Computed values

| Formula | Symmetry | System | Functional | Remark | Result |
|---|---|---|---|---|---|
| CsLiSO4 | Pnma | self-trapped hole | DFT (r2SCAN) | The perfect crystal gains by a distortion that a defect or a carrier set off in another calculation, so it is probably unstable at 0 K, and these numbers are for the undistorted form | polaron self-trapping energy 1.08 eV; level energy relative to the VBM (E − E_VBM) 2.66 eV; lattice distortion energy 1.58 eV |
| Ag2Al2Te3S | C2 | self-trapped hole | r2SCAN+rVV10 | no self-trapped carrier was found | polaron self-trapping energy 0.00 eV |